Computed values

formula; space group; case; method; coefficient of the T-linear term in the electronic heat capacity [mJ/(mol K²)]
WRu4Al3(100); I4/mmm; 6.4 Å slab; PBEsol+DMFT; 13.848
Ni5Al(10-10); P-62m; 7.4 Å slab; PBEsol+DMFT; 83.28
Ti3TaTl2C2; P3m1; under an applied pressure of 6 GPa; PBEsol+DMFT; 7.008
Ru3Al5; P4/mmm; -; PBEsol+DMFT; 3.536
HfCoPt2(100); I4/mmm; 3.9 Å slab; PBEsol+DMFT; 28.364
CoNiPt2; Pmmm; 4/4 SL; PBEsol+DMFT; 50.80
ZrVNi2Ge4; P4mm; keeping the ZrTiNi2Ge4 lattice; PBEsol+DMFT; 27.744
ZnNi2In; P4/mmm; -; PBEsol+DMFT; 7.812
Ti2BiAs; R-3m; on the lattice of Zr2BiAs; PBEsol+DMFT; 8.040
Ti2ZnGa; P4/mmm; -; PBEsol+DMFT; 13.248
TiNbCoSi2; C2/m; -; PBEsol+DMFT; 7.740
Co4Zn; I4/m; at 16 GPa; PBEsol+DMFT; 45.995
Ti3Pd2PtIn3; P-62m; -; PBEsol+DMFT; 33.597
Y2Ru3Cu; R-3m; -; PBEsol+DMFT; 17.322
WMoIr2Co4; Amm2; -1% (001) biaxial strain; PBEsol+DMFT; 24.992
Mn12Sn5; R32; keeping the Mn12Ge5 lattice; PBEsol+DMFT; 176.8
FeIr3; P4/mmm; -; PBEsol+DMFT; 14.304
Ti2PtGe2; P4/mbm; -; PBEsol+DMFT; 11.645
MgTiGa2; P4/mmm; -; PBEsol+DMFT; 4.284
NiGaGe; P4/nmm; -; PBEsol+DMFT; 2.802
Mo2Co3Rh3; Pm; -; PBEsol+DMFT; 29.504
VB (vanadium monoboride); Pnma; -; PBEsol+DMFT; 1.552
V2PtS4Se2; P3m1; keeping the Sn2PtS4Se2 lattice; PBEsol+DMFT; 126.72
V2ZrTaW4Si4; Amm2; -; PBEsol+DMFT; 31.13